Calculated properties

We ran PBEsol on BeZrSi [P6$_{3}$/mmc] and found that its unit cell volume (Z = 2) is 85.36 Å³. We ran PBEsol on Sn$_{4}$PtNiFe$_{2}$Nb$_{4}$ [I$\bar{4}$] and found that its unit cell volume is 430.7 Å³ and its number of atoms in the cell is 24. When Ga$_{2}$Ir$_{2}$ScSr [P$\bar{3}$m1] is calculated with vdW-DF2, the cell volume V (Z = 1) is 131.8 Å³ and the volume per atom is 21.97 Å³. When ordered Si$_{0.5}$Ge$_{0.5}$O$_{2}$ [P1] is calculated with rigid-ion Morse (force field) (remark: doubtful), the unit cell volume (18 atoms) is 241.4 Å³ and the volume per atom is 13.41 Å³. We ran GFN1-xTB (tight binding) on Si$_{2}$C$_{3}$ [R3m] and found that its unit cell volume (hexagonal axes) is 312.9 Å³, its number of formula units Z is 6 and its volume per atom is 10.43 Å³. We ran MACE-MPA-0 (machine-learned potential) on HfNb3Si2C6 [P3m1] and found that its cell volume V is 161.7 Å³ and its number of formula units Z is 1. We ran HSE06 on Nb2AgC [P63/mmc] and found that its unit cell volume (8 atoms) is 121.0 Å³. We ran HSE06 on CsICl$_{6}$ [R$\bar{3}$] and found that its unit cell volume (hexagonal axes) is 817.1 Å³, its number of formula units Z is 3 and its volume per atom is 34.04 Å³. We ran PET-OMat-S (machine-learned potential) on Ge2Bi2Te5 [Cm] and found that its unit-cell volume is 615.0 Å³, its number of formula units Z is 2 and its volume per atom is 34.17 Å³. We ran LDA on Na$_{2}$SO$_{4}$-V and found that its cell volume (Z = 8) is 661.9 Å³ and its volume per atom is 11.82 Å³. We ran r²SCAN on Bi$_{2}$Pd$_{9}$Zr [P4/mmm] and found that its volume of the unit cell is 202.1 Å³, its number of atoms in the cell is 12 and its volume per atom is 16.84 Å³. We ran BEEF-vdW on SbTe3 [Cmcm] and found that its volume of the unit cell (Z = 4) is 544.7 Å³. When fcc Rh is calculated with AM05, the cell volume (4 atoms) is 53.68 Å³ and the volume per atom is 13.42 Å³. When V$_{6}$Sc$_{4}$C$_{9}$ [Cm] is calculated with r²SCAN, the unit-cell volume is 403.2 Å³ and the number of formula units Z is 2. When ZnPtHf [Cmcm] is calculated with SevenNet-l3i5 (machine-learned potential), the unit cell volume (Z = 4) is 207.8 Å³ and the volume per atom is 17.31 Å³. We ran r²SCAN+rVV10 on TaNaSe$_{2}$ [P$\bar{6}$m2] and found that its unit cell volume is 80.12 Å³ and its number of formula units Z is 1.